{"compound": "BiSb₆As", "space_group": "R3m", "method": "SCAN", "cell volume V (hexagonal axes) [Å³]": 723.2, "number of atoms in the cell": 24}
{"compound": "HfZr2CN2", "space_group": "P3m1", "method": "optB88-vdW", "unit cell volume [Å³]": 74.14, "number of formula units Z": 1, "volume per atom [Å³]": 12.36}
{"compound": "Al₄ZnTi₅", "space_group": "P4/mmm", "method": "DFT-LDA", "volume of the unit cell (10 atoms) [Å³]": 151.4, "volume per atom [Å³]": 15.14}
{"compound": "PbCaBa₂Se₄", "space_group": "P2/m", "method": "r2SCAN meta-GGA", "unit cell volume [Å³]": 257.1, "number of atoms in the cell": 8}
{"compound": "Co₉WTa₂", "space_group": "R3m", "method": "vdW-DF-cx", "cell volume V (hexagonal axes, 36 atoms) [Å³]": 414.6, "volume per atom [Å³]": 11.52}
{"compound": "SnPb₃", "space_group": "P4̄m2", "method": "r2SCAN meta-GGA", "unit cell volume (4 atoms) [Å³]": 161.2}
{"compound": "HfNb2TiC4", "space_group": "P2/m", "method": "HSEsol", "cell volume V (8 atoms) [Å³]": 87.57}
{"compound": "Sn₂Zn₃O₇", "space_group": "Cmc2₁", "method": "r2SCAN meta-GGA", "unit cell volume (Z = 4) [Å³]": 531.4}
{"compound": "ScInN2", "space_group": "Pmmn", "method": "DFT-LDA", "unit-cell volume [Å³]": 92.22, "number of formula units Z": 2, "volume per atom [Å³]": 11.53}
{"compound": "NbSr₂O₄", "space_group": "I4/mmm", "method": "DFT (PBEsol)", "unit cell volume (Z = 2) [Å³]": 200.6, "volume per atom [Å³]": 14.33}
{"compound": "AgPt₆Zr", "space_group": "P4/mmm", "method": "PET-OMat-S (machine-learned potential)", "volume of the unit cell [Å³]": 130.2, "number of atoms in the cell": 8}
{"compound": "WMoS4", "space_group": "P-3m1", "method": "PBE+D3(BJ)", "volume of the conventional unit cell [Å³]": 208.5, "number of formula units Z": 2}
{"compound": "Bi₃In₄Sb", "space_group": "P4̄3m", "method": "DFT (PBEsol)", "conventional cell volume [Å³]": 296.8, "number of atoms in the cell": 8}
{"compound": "KSbTe₂", "space_group": "Fd3̄m", "method": "r²SCAN+rVV10", "unit-cell volume [Å³]": 2227, "number of atoms in the cell": 64}
{"compound": "Al₅Ir₃Re", "space_group": "Cmmm", "method": "r2SCAN meta-GGA", "unit cell volume [Å³]": 490.7, "number of atoms in the cell": 36}
{"compound": "Heusler Rh2MnGe", "space_group": "Fm-3m", "method": "OFR2", "volume of the conventional unit cell (Z = 4) [Å³]": 215.4}
{"compound": "KB₃S₅", "space_group": "P1", "method": "MACE-MPA-0 (machine-learned potential)", "volume of the unit cell [Å³]": 194.2, "number of formula units Z": 1, "volume per atom [Å³]": 21.58}
{"compound": "WSSe", "space_group": "Cm", "method": "GFN1-xTB (tight binding)", "cell volume V (24 atoms) [Å³]": 428.8}
{"compound": "Cs2NaIrO6", "space_group": "Fm-3m", "method": "MACE-MPA-0+D3(BJ) (machine-learned potential)", "conventional cell volume [Å³]": 671.3, "number of formula units Z": 4}
{"compound": "Fe₄NaSb₁₂", "space_group": "Im3̄", "method": "r2SCAN meta-GGA", "cell volume [Å³]": 783.7, "number of formula units Z": 2}
{"compound": "Hg2SO4", "space_group": "P2/c", "method": "PET-OMATPES (a learned potential that was trained on r²SCAN), at its own relaxed structure and not DFT's", "unit cell volume (14 atoms) [Å³]": 235.8}
{"compound": "CuPSe", "space_group": "Pnma", "method": "r2SCAN meta-GGA", "cell volume V (12 atoms) [Å³]": 232.0, "volume per atom [Å³]": 19.33}
{"compound": "AlHfO₅B", "space_group": "P1̄", "method": "r2SCAN meta-GGA", "conventional cell volume (Z = 2) [Å³]": 154.9, "volume per atom [Å³]": 9.680}
{"compound": "Hf3TiO8", "space_group": "I-42m", "method": "HSE06 hybrid DFT", "unit-cell volume [Å³]": 261.1, "number of formula units Z": 2}
{"compound": "Ge3Si3N8", "space_group": "Pm", "method": "DFT (PBEsol)", "unit cell volume [Å³]": 159.4, "number of formula units Z": 1}
{"compound": "BiSrK", "space_group": "P4/nmm", "method": "DFT (PBEsol)", "volume of the unit cell (Z = 2) [Å³]": 267.8, "volume per atom [Å³]": 44.64}
{"compound": "ZnCdSSe", "space_group": "P3m1", "method": "CHGNet 0.3.0 (machine-learned potential)", "cell volume [Å³]": 99.64, "number of formula units Z": 1, "volume per atom [Å³]": 24.91}
{"compound": "ThTe₂", "space_group": "P6̄2m", "method": "r²SCAN+rVV10", "unit cell volume (9 atoms) [Å³]": 281.5}
{"compound": "Be2ZrTiO6", "space_group": "R-3", "method": "r2SCAN meta-GGA", "unit cell volume (hexagonal axes, 30 atoms) [Å³]": 294.9, "volume per atom [Å³]": 9.830}
{"compound": "TiZr₂HfO₈", "space_group": "C222", "method": "rev-vdW-DF2", "cell volume V [Å³]": 326.8, "number of atoms in the cell": 24, "volume per atom [Å³]": 13.62}
{"compound": "GaIn₃Sb₄", "space_group": "P4̄3m", "method": "revTPSS", "cell volume [Å³]": 267.9, "number of formula units Z": 1, "volume per atom [Å³]": 33.49}
{"compound": "CuSc7Cl12", "space_group": "R-3", "method": "r2SCAN meta-GGA", "unit cell volume (hexagonal axes) [Å³]": 1376, "number of formula units Z": 3}